Calculated properties

At the HSE06 + spin-orbit coupling level, hole carriers in Ba3Sc2O5S [P4/mmm] shows a highest power factor over relaxation time (with a coefficient of at least 100 microvolt per K, 300 K) of 7.3 ×10¹⁰ W/(m K² s).
According to r²SCAN + spin-orbit coupling, electrons in the conduction band of PtSnSe4 [C2/m] (remark: The undoped crystal's own electrons and holes change the coefficient by 10 μV/K or more up to 10¹⁸ per cm³ at 600 K and up to 10¹⁹ at 900 K, and the second set's often at heavier doping and lower temperature too. Those values hang on the gap, and on giving electrons and holes the same relaxation time. r2SCAN usually makes a gap too narrow. HSE06 gives these bands a gap of 0.99 eV) has a highest power factor over relaxation time (with a coefficient of at least 100 microvolt per K, 300 K) of 28 ×10¹⁰ W/(m K² s).
At the r²SCAN + spin-orbit coupling level, hole carriers in MgHgZn2S4 [I-42m] shows a highest power factor over relaxation time (300 K) of 18 ×10¹⁰ W/(m K² s), a highest power factor over relaxation time (600 K) of 52 ×10¹⁰ W/(m K² s) and a highest power factor over relaxation time (900 K) of 82 ×10¹⁰ W/(m K² s).
At the r²SCAN + spin-orbit coupling level, electrons in NaNbN2 [R-3m] (remark: The undoped crystal's own electrons and holes change the coefficient by 10 μV/K or more up to 10¹⁸ per cm³ at 900 K, and the second set's often at heavier doping and lower temperature too. Those values hang on the gap, and on giving electrons and holes the same relaxation time. r2SCAN usually makes a gap too narrow. HSE06 gives these bands a gap of 1.88 eV) shows a highest power factor over relaxation time (300 K) of 12 ×10¹⁰ W/(m K² s), a highest power factor over relaxation time (600 K) of 46 ×10¹⁰ W/(m K² s) and a highest power factor over relaxation time (900 K) of 89 ×10¹⁰ W/(m K² s).
At the r²SCAN + spin-orbit coupling level, hole carriers in Sr8PtSi2O14 [C2] (remark: The holes are so heavy that they may hop rather than move in bands, which the calculation assumes) shows a highest power factor over relaxation time (300 K) of 4.0 ×10¹⁰ W/(m K² s), a highest power factor over relaxation time (600 K) of 3.0 ×10¹⁰ W/(m K² s) and a highest power factor over relaxation time (900 K) of 2.2 ×10¹⁰ W/(m K² s).
At the HSE06 + spin-orbit coupling level, electrons in the conduction band of Al2(CN2)3 [R-3c] shows a highest power factor over relaxation time (300 K) of 4.1 ×10¹⁰ W/(m K² s), a highest power factor over relaxation time (600 K) of 12 ×10¹⁰ W/(m K² s) and a highest power factor over relaxation time (900 K) of 23 ×10¹⁰ W/(m K² s).
According to r²SCAN + spin-orbit coupling, electrons in the conduction band of Na2PdH4 [I4/mmm] has a highest power factor over relaxation time (with a coefficient of at least 100 microvolt per K, 300 K) of 6.7 ×10¹⁰ W/(m K² s).
At the HSE06 + spin-orbit coupling level, holes in Ca3VN3 [Cmcm] shows a highest power factor over relaxation time (300 K) of 43 ×10¹⁰ W/(m K² s), a highest power factor over relaxation time (600 K) of 55 ×10¹⁰ W/(m K² s) and a highest power factor over relaxation time (900 K) of 61 ×10¹⁰ W/(m K² s).
According to r²SCAN + spin-orbit coupling, holes in CaBi2O6 [P-31m] (remark: The holes are so heavy that they may hop rather than move in bands, which the calculation assumes) has a highest power factor over relaxation time (300 K) of 19 ×10¹⁰ W/(m K² s), a highest power factor over relaxation time (600 K) of 25 ×10¹⁰ W/(m K² s) and a highest power factor over relaxation time (900 K) of 27 ×10¹⁰ W/(m K² s).
At the r²SCAN + spin-orbit coupling level, electrons in the conduction band of Y3GaC [Pm-3m] (remark: The undoped crystal's own electrons and holes change the coefficient by 10 μV/K or more up to 10²⁰ per cm³ at 300 K, up to 10²⁰ at 600 K and up to 10²¹ at 900 K, and the second set's often at heavier doping and lower temperature too. Those values hang on the overlap, and on giving electrons and holes the same relaxation time. r2SCAN can close a real gap. HSE06 gives these bands no gap) shows a highest power factor over relaxation time (300 K) of 5.2 ×10¹⁰ W/(m K² s), a highest power factor over relaxation time (600 K) of 17 ×10¹⁰ W/(m K² s) and a highest power factor over relaxation time (900 K) of 30 ×10¹⁰ W/(m K² s).
According to r²SCAN + spin-orbit coupling, electrons in the conduction band of α-B2O3 has a highest power factor over relaxation time (300 K) of 10 ×10¹⁰ W/(m K² s), a highest power factor over relaxation time (600 K) of 25 ×10¹⁰ W/(m K² s) and a highest power factor over relaxation time (900 K) of 38 ×10¹⁰ W/(m K² s).
At the HSE06 + spin-orbit coupling level, electrons in the conduction band of laurionite-type Sr(OH)I shows a highest power factor over relaxation time (with a coefficient of at least 100 microvolt per K, 900 K) of 12 ×10¹⁰ W/(m K² s).
According to r²SCAN + spin-orbit coupling, electrons in K3CaHP2O8 [C2/m] has a highest power factor over relaxation time (300 K) of 3.0 ×10¹⁰ W/(m K² s), a highest power factor over relaxation time (600 K) of 8.3 ×10¹⁰ W/(m K² s) and a highest power factor over relaxation time (900 K) of 15 ×10¹⁰ W/(m K² s).
At the HSE06 + spin-orbit coupling level, electrons in the conduction band of PtGeS [Pca21] shows a highest power factor over relaxation time (300 K) of 8.3 ×10¹⁰ W/(m K² s), a highest power factor over relaxation time (600 K) of 25 ×10¹⁰ W/(m K² s) and a highest power factor over relaxation time (900 K) of 50 ×10¹⁰ W/(m K² s).
At the HSE06 + spin-orbit coupling level, electrons in the conduction band of CaBeB2O5 [P21/c] shows a highest power factor over relaxation time (300 K) of 3.3 ×10¹⁰ W/(m K² s) and a highest power factor over relaxation time (900 K) of 19 ×10¹⁰ W/(m K² s).
According to HSE06 + spin-orbit coupling, hole carriers in GaF2 [C2/c] has a highest power factor over relaxation time (300 K) of 8.7 ×10¹⁰ W/(m K² s), a highest power factor over relaxation time (600 K) of 18 ×10¹⁰ W/(m K² s) and a highest power factor over relaxation time (900 K) of 25 ×10¹⁰ W/(m K² s).